Simulation summary

## KYP2O7 in Cmcm
r2SCAN+U, at the ground state's structure results
estimated energy separation from the Ce³⁺ 5d state to the conduction band minimum: 0.92 eV